First-principles data

Compound	Space group	System	Functional	Remark	Result
cubic YPt3 (111) on rhombohedral Ga2O3 (0001)	-	-	r2SCAN+rVV10	this method failed a lab check: work of separation	W_sep 1.96 J m-2
orthorhombic K5SbO4Br2	Amm2, No. 38	-	r2SCAN+rVV10	-	atomic volume 23.8 Å³ per atom
trigonal Si6GeC5	P31m, No. 157	shear strain of +1.5% between the [1-100] and [0001] directions	r²SCAN	-	energy relative to the unstrained structure 1.054 meV atom⁻¹; τ 1.913 GPa
tetragonal Mg5Hf3	P4/mmm, No. 123	(110)-oriented surface, film 11.0 angstroms in thickness	WC	-	computed energy band gap 0.00 eV
Sc4CuZnGa2	R-3m	-	r²SCAN	-	atomic volume 18.2 Å³ per atom
monoclinic C11H16ClN5O2	Cc, No. 9	-	r2SCAN+rVV10	-	energy above the convex hull 246 meV atom⁻¹; cohesive energy per atom 4.56 eV atom⁻¹; theoretical density 1.58 g/cc
orthorhombic KAu3Cd2	Cmcm, No. 63	-	r²SCAN	-	bulk modulus B 46 GPa
KSbO3/Sr0.5Ca0.5Sn0.5Ti0.5O3 on SrTiO3(001)	-	-	a dielectric-dependent hybrid with spin–orbit coupling	-	valence band step from Sr0.5Ca0.5Sn0.5Ti0.5O3 to KSbO3 -0.221 eV; computed energy gap of KSbO3 1.436 eV; computed energy gap of Sr0.5Ca0.5Sn0.5Ti0.5O3 5.179 eV
hexagonal ordered Hf0.75Zr0.25	P-6m2, No. 187	-	PBEsol	-	theoretical density 11.92 g/cc; average distance from each atom to its closest neighbor 3.101 angstrom; lattice parameter a 3.164 angstrom; c lattice constant 10.07 angstrom; Hf-site bond length averaged over the 12 nearest neighbours 3.134 angstrom
monoclinic CuUBr6	C2, No. 5	-	r2SCAN+rVV10	-	m(Cu) -0.07 Bohr magnetons; m(U) 1.25 Bohr magnetons
Ge37Se13S50 glass (at.%)	-	-	r2SCAN+rVV10	a learned potential made the glass; its conductivities tend to be high	Cahill minimum lattice thermal conductivity at 300 K 0.37 W m⁻¹ K⁻¹; Cahill–Pohl κ_min in the high-temperature limit 0.38 W m⁻¹ K⁻¹; longitudinal sound velocity 2.87 km s⁻¹; vT 1.63 km s⁻¹
tetragonal Zr4NiCu	P4/mmm, No. 123	-	r²SCAN	-	electronic density of states near the Fermi level (within about 0.2 eV) 0.631 states/eV per atom
monoclinic Pt2MoTeSe5	Cm, No. 8	-	optPBE-vdW	-	formation energy per atom -0.29 eV atom⁻¹
orthorhombic Ag2GeSSe2	Imm2, No. 44	-	PET-MAD-S 1.6 (machine-learned potential)	-	Voigt–Reuss–Hill shear modulus 9.41 GPa; modulus of elasticity (Hill average) 26.41 GPa; Voigt-Reuss-Hill Poisson ratio ν_VRH 0.404; polycrystalline longitudinal elastic wave velocity vl 3.275 km s⁻¹; S-wave velocity of the polycrystalline material 1.313 km s⁻¹; θD^el 152.9 K
HfZrMo	-	film, in (100) orientation,, film thickness ~8 Å	PBEsol	-	work function φ 3.43 eV
(In2O3)0.786(SiO2)0.214 glass	-	-	r2SCAN+rVV10	a learned potential made the glass	harmonic lattice specific heat CV at 100 K 0.172 J g⁻¹ K⁻¹; harmonic lattice specific heat CV at 150 K 0.248 J g⁻¹ K⁻¹; harmonic lattice specific heat CV at 200 K 0.305 J g⁻¹ K⁻¹; harmonic lattice specific heat CV at 250 K 0.348 J g⁻¹ K⁻¹; harmonic lattice specific heat CV at 300 K 0.379 J g⁻¹ K⁻¹; harmonic lattice specific heat CV at 400 K 0.419 J g⁻¹ K⁻¹
La2RuAuIn	P21/m	-	r²SCAN	-	density of states at the Fermi energy 0.54 per eV per atom
PbSn6GeS8	Cm	-	r2SCAN+rVV10	-	theoretical density 5.33 g/cc; energy relative to competing phases 22 meV atom⁻¹; cohesive energy per atom 3.78 eV atom⁻¹
MgAl2Se4/PbI2 bilayer	-	-	r2SCAN+rVV10 with HSE06 band edges	-	conduction band step from PbI2 to MgAl2Se4 0.996 eV
orthorhombic La5RhAu2N	Cmc21, No. 36	-	r²SCAN	-	atomic volume 27.9 Å³ per atom
BaSbO2Cl	Cmcm	Cl on O's site	r2SCAN with HSE06 band edges	-	unpaired-electron count n_unp at a net charge of +1 0.00; unpaired-electron count n_unp at a net charge of 0 1; unpaired-electron count n_unp at a net charge of -1 0.00
monoclinic Sr3ScAl2O8	C2/c, No. 15	-	HSE06	-	computed smallest valence-to-conduction band separation at the same k-point 2.36 eV
triclinic Fe2(C2O4)(HPO4)2·2H2O	P-1, No. 2	-	r2SCAN+U+rVV10	-	effective hole mass 2° away from the [011] direction 10 m0; valence-band hole effective mass at an angle of 26° to the reciprocal axis a* 29 m0
Mn3Ag	Cmcm	double counting: fixed, kelvin: 600	PBEsol+DMFT at 600 K with a fixed double counting, paramagnetic	-	PM-state E_gap (DMFT) 0.0 eV; maximum single-axis long-lived local moment of the paramagnetic phase from DMFT 3.70 Bohr magnetons; maximum instantaneous local moment along a single axis (DMFT) 3.84 Bohr magnetons
dolomite (calcium magnesium dicarbonate)	-	(10-14)-oriented surface, O-terminated, with O and CaMgC2O2 beneath, from the bulk band edges	r²SCAN	-	E_vac − E_CBM 1.12 eV
LaSc2Pd3	P4/mmm	-	r²SCAN	-	plasma energy 4.88 eV; Fermi velocity vF (rms) 4.66 ×10⁵ m/s; λ × ρ0 10.5 ×10⁻¹⁶ Ω m²; lowest free-carrier plasma energy 3.42 eV; plasma frequency along the direction where it is highest 5.47 eV; resistivity scaling figure of merit ρλ for the best axis 8.89 ×10⁻¹⁶ Ω m²
tetragonal praseodymium vanadate	I41/amd, No. 141	at T = 300 K	r²SCAN	-	lattice thermal conductivity along the a axis 8.3 W m⁻¹ K⁻¹; κph ∥ b 8.3 W m⁻¹ K⁻¹; κL,c 11 W m⁻¹ K⁻¹
tetragonal CsBa2Bi2O7	I4mm, No. 107	-	r²SCAN	-	bulk modulus B 87 GPa
trigonal CaO2H2 (0001) with a cubic MgO (100) overlayer	-	-	r2SCAN+rVV10 with HSE06 band edges	-	valence band step from CaO2H2 to MgO 0.609 eV; conduction band step from CaO2H2 to MgO 1.16 eV
orthorhombic Sr2GaSi3	Pmm2, No. 25	-	r2SCAN+SOC	-	electronic density of states near the Fermi level (within about 0.2 eV) 0.407 states/eV per atom
hexagonal MnAl2Si	P63/mmc, No. 194	-	r²SCAN	-	bulk modulus B 132 GPa
monoclinic Al3BNP3	Cm, No. 8	under biaxial strain of +1% in the (010) plane	r²SCAN	-	atomic volume 15.8 Å³ per atom